DFT results

LaThRu6B4 (P6/mmm) was studied in PET-MAD-S 1.6 (machine-learned potential), where its unit cell volume (Z = 1) equals 162.6 Å³ and its volume per atom equals 13.55 Å³.
AlB2N2P (P3m1) was studied in PBEsol, where its unit cell volume (6 atoms) equals 56.98 Å³.
PbHf3Se8 (Cmmm) was studied in PBEsol, where its unit cell volume (24 atoms) equals 642.2 Å³.
BaIr2Si2 (I4/mmm) was studied in r²SCAN, where its unit cell volume equals 205.1 Å³ and its number of atoms in the cell equals 10.
hexagonal intermetallic U₂Fe₃Al (#194) was studied in r²SCAN (remark: doubtful), where its unit cell volume (12 atoms) equals 186.1 Å³.
Within rVV10, TaSnPtS6 (Cm) is found to have a unit cell volume (Z = 2) of 390.0 Å³ and a volume per atom of 21.67 Å³.
tetragonal cesium rubidium telluride CsRb₃Te₂ (#115) was studied in r²SCAN+D3(BJ)-ATM, where its unit cell volume equals 318.2 Å³ and its number of formula units Z equals 1.
Within PET-OMAD-S (machine-learned potential), hexagonal copper magnesium arsenide CuMg₄As₃ (#187) is found to have a unit cell volume of 168.9 Å³ and a number of formula units Z of 1.
triclinic Be₄Zn₇Si₅B₂O₂₄ (#1) was studied in HSE06, where its unit cell volume (Z = 1) equals 435.5 Å³.
monoclinic PbAg₇P₃S₁₂ (#14) was studied in MS2, where its unit cell volume equals 1979 Å³ and its number of formula units Z equals 4.
Within PET-OMat-S (machine-learned potential), monoclinic indium aluminum gallium arsenide In₂AlGa₅As₈ (#8) is found to have a unit cell volume of 807.3 Å³ and a number of formula units Z of 2.
Within PBE, tetragonal intermetallic EuLuHgCd (#119) is found to have a unit cell volume of 215.8 Å³, a number of atoms in the cell of 8 and a volume per atom of 26.98 Å³.
trigonal intermetallic WNbAl₁₀ (#149) was studied in SG4, where its unit cell volume (Z = 1) equals 186.7 Å³.
Within r²SCAN, rhombohedral sodium radium phosphide Na₄RaP₂ (#166) is found to have a unit cell volume (hexagonal axes) of 551.5 Å³ and a number of atoms in the cell of 21.
Within r²SCAN, KHf4CN4 (R-3m) is found to have a unit cell volume (hexagonal axes) of 393.9 Å³ and a number of formula units Z of 3.
trigonal Ta₂BS₂ (#164) was studied in r²SCAN, where its unit cell volume equals 85.65 Å³ and its number of formula units Z equals 1.
Within r²SCAN+D3(BJ), La3InSn3 (C2/m) is found to have a unit cell volume (28 atoms) of 847.7 Å³.
tetragonal intermetallic Ca₂MgPd₃Ga₄ (#115) was studied in r²SCAN, where its unit cell volume (10 atoms) equals 193.5 Å³.
Within r²SCAN, hexagonal barium niobium oxide Ba₄Nb₂O₉ (#189) is found to have a unit cell volume of 779.8 Å³ and a number of formula units Z of 3.
Within SevenNet-l3i5+D3(BJ) (machine-learned potential), monoclinic Ga₂MgGeO₆ (#15) is found to have a unit cell volume (Z = 4) of 476.3 Å³.
Within PET-OMat-S (machine-learned potential), orthorhombic copper indium tin antimonide Cu₄InSn₂Sb (#25) is found to have a unit cell volume of 149.5 Å³ and a number of atoms in the cell of 8.
monoclinic intermetallic Li₈Pb₃ (#12) was studied in r²SCAN, where its unit cell volume (Z = 2) equals 415.5 Å³.
Within PBEsol, B1 GeC is found to have a unit cell volume (Z = 4) of 81.72 Å³.
cubic intermetallic Eu₁₂Co₆Pb (#204) was studied in PBE+U, where its unit cell volume (Z = 2) equals 1162 Å³ and its volume per atom equals 30.57 Å³.